Simulation summary

La₂CrC₂ in P4₂/mnm by r²SCAN => width of the magnon spectrum 349 meV
K6ReP4 in P63mc by r²SCAN => width of the magnon spectrum 71 meV